amorphous Si60B40 oxynitride with 50% N was studied in r2SCAN+rVV10 (remark: a learned potential made the glass), where its speed of sound (longitudinal) equals 7.77 km/s and its shear wave velocity equals 4.46 km/s.